Simulation summary

| crystal | symmetry | functional | result |
|---|---|---|---|
| Sc₂Ta₃Ir₅ | #11 | r²SCAN | unit cell volume 326.2 Å³; number of atoms in the cell 20; volume per atom 16.31 Å³ |
| MnFe2Co | Fm-3m | GGA-PBE | cell volume V 182.2 Å³; number of formula units Z 4 |
| MgSeO₄ | #82 | GGA-PBEsol | cell volume 225.1 Å³; number of atoms in the cell 12 |
| YAuGa | P63/mmc | r²SCAN | volume of the unit cell (Z = 2) 124.7 Å³; volume per atom 20.78 Å³ |
| Cd₂Zn₂S₃Se | #25 | LDA | unit cell volume 175.9 Å³; number of formula units Z 1; volume per atom 21.98 Å³ |
| ordered In₀.₃₇₅Ga₀.₅Al₀.₁₂₅As | #6 | GGA-PBE | unit cell volume 412.7 Å³; number of atoms in the cell 16 |
| Ba₂N | #166 | PET-OMAD-S (machine-learned potential) | cell volume (hexagonal axes, 9 atoms) 312.0 Å³; volume per atom 34.67 Å³ |
| CoCu3 | Pm-3m | r²SCAN | unit cell volume 46.26 Å³; number of atoms in the cell 4 |